Simulation summary

Measurements on NbFe2 (P63/mmc) find a formation enthalpy of -14.7 kcal/mol (298 K). We ran r2SCAN on C14 Laves phase NbFe2 and found that its E_f is -0.03 eV per atom. We ran PBEsol on Hg1 Se4 Si1 Tl2 (I-42m, #121) (-1.5% (100) biaxial strain) and found that its lowest Γ-point phonon frequency excluding acoustic modes (imaginary reported as negative) is 20.78 cm⁻¹. We ran LDA on Co2 Mg1 Ni2 Sc1 (Imm2, #44) (remark: doubtful: it includes the strain energy of another functional's geometry) and found that its enthalpy of mixing ΔH_mix from the F-43m end members MgScNi4 and MgScCo4 is 23.86 meV/atom. When Ti5AuAl2 (I4/mmm) is calculated with r2SCAN, the calculated band gap is 0.00 eV. We ran r2SCAN on Bi1 Lu2 O2(103) surface (I4/mmm, #139) (top layer O, then Lu2Bi) and found that its WF is 3.70 eV. We ran r2SCAN with HSE06 band edges on the MoB–BAs(001) interface (remark: this method failed its lab check) and found that its n-type barrier height is 1.42 eV and its p-type barrier height is 0.34 eV. When cubic HfRu(110) deposited on orthorhombic NaMgF3(001) is calculated with r2SCAN+rVV10, the minimum atom–atom distance between film and substrate is 2.10 Å and the interface dipole is 1.31 eV. We ran r2SCAN+U on Cr1 F1 Li2 O2 (P-3m1, #164) and found that its main component Vzz of the EFG tensor at Li is 0.032 ×10²¹ V/m², its ηQ(Li) is 0.36, its magnitude of the Li quadrupole coupling constant is 0.031 MHz, its highest-frequency Li NQR line is 0.016 MHz, its main component Vzz of the EFG tensor at Cr is -0.28 ×10²¹ V/m² and its ηQ(Cr) is 0.15. When tetragonal Zr3GeO8(001) deposited on rhombohedral Sb2Te2Se(0001) is calculated with r2SCAN+rVV10, the ideal work of separation is 0.325 J m⁻² and the minimum atom–atom distance between film and substrate is 3.29 Å. We ran r2SCAN+rVV10+SOC on LaIr2B2N (I4/mmm) (+1.6% uniaxial strain along [001], other dimensions held) and found that its density of electronic states g(E) within roughly 0.2 eV on either side of the Fermi level is 0.194 states/eV per atom, its total energy per atom referenced to zero strain is 3.581 meV/atom and its uniaxial stress (+ tensile, − compressive) is 5.583 GPa. We ran r2SCAN+rVV10 on amorphous Te0.6Ge0.35Sb0.05 (remark: a learned potential made the glass) and found that its material density is 5.546 g cm⁻³, its E is 22.833 GPa, its ⟨CN⟩ is 2.802, its average bond length d_avg is 2.737 Å and its formation energy per atom (E_form) is 0.047 eV per atom. We ran r2SCAN on Y12Co6Pb (Im-3) and found that its local magnetic moment on Y is -0.13 μB and its local magnetic moment on Co is 0.96 μB. When MnIn2AlS6 (C2/c) is calculated with r2SCAN, the max. atomic-sphere spin moment ms is 3.69 μB. When Cr1 Ga20 O48 Y11 (C2, #5) is calculated with r2SCANh, the calculated band gap is 3.86 eV. When MnP4 (Cc) is calculated with r2SCAN with spin–orbit coupling (remark: The undoped crystal's own electrons and holes change the coefficient by 10 μV/K or more up to 10¹⁸ per cm³ at 600 K and up to 10¹⁹ at 900 K, and the second set's often at heavier doping and lower temperature too. Those values hang on the gap, and on giving electrons and holes the same relaxation time. r2SCAN usually makes a gap too narrow. HSE06 gives these bands a gap of 1.70 eV), the thermoelectric power of the undoped crystal at 600 K with density-of-states scattering is 557 uV/K and the thermoelectric power of the undoped crystal at 900 K with density-of-states scattering is 348 uV/K. We ran PET-OMat-S (machine-learned potential) on Al1 As1 Ni1 (F-43m, #216) (remark: without LO-TO splitting) and found that its highest-frequency Γ mode without LO–TO splitting is 262 cm⁻¹.